According to hybrid DFT (HSE06), ordered Si0.5Ge0.5O2 [C2/c] (remark: doubtful: it includes the strain energy of another functional's geometry) has a SiO2–GeO2 mixing energy (C2/c endmembers as reference) of 9.229 meV/atom.